Computed values

LDA gives SnSTe [I2₁2₁2₁] (remark: doubtful: it relaxed to a cell whose proportions differ from the given one's by over 8%) a unit cell volume (Z = 4) of 372.4 Å³. PET-OMAD-S (machine-learned potential) predicts that MgZnPb₆S₈ [P1̄] has a unit cell volume of 374.9 Å³, a number of formula units Z of 1 and a volume per atom of 23.43 Å³. r2SCAN gives LuNbO₄ [Cmmm] a unit cell volume of 154.0 Å³ and a number of formula units Z of 2. r²SCAN+U gives Fe₂O(PO₄) [I4₁/amd] a unit cell volume (Z = 8) of 720.6 Å³ and a volume per atom of 11.26 Å³. HSE06 gives Cs₃TlCu₄Ge₄Se₁₂ [P4cc] a unit cell volume (Z = 2) of 1517 Å³ and a volume per atom of 31.61 Å³. r2SCAN predicts that Ge₅Sn₂C [Cmm2] has a unit cell volume of 358.6 Å³ and a number of formula units Z of 2. PET-OMat-S (machine-learned potential) gives NiCu [Cmmm] a unit cell volume (4 atoms) of 44.99 Å³ and a volume per atom of 11.25 Å³. r2SCAN gives ZrNF [R-3m] a unit cell volume (hexagonal axes) of 212.0 Å³ and a number of atoms in the cell of 18. PBEsol predicts that In₄AlP₅ [R3m] has a unit cell volume (hexagonal axes) of 730.3 Å³, a number of formula units Z of 3 and a volume per atom of 24.34 Å³. PBEsol predicts that Mg₂SSe [P3m1] has a unit cell volume of 194.2 Å³, a number of atoms in the cell of 8 and a volume per atom of 24.28 Å³. r2SCAN predicts that NiRhBi₄ [P2/m] has a unit cell volume of 146.9 Å³ and a number of formula units Z of 1. r2SCAN gives HoOsIr₂B [P4/mmm] a unit cell volume of 73.05 Å³ and a number of atoms in the cell of 5.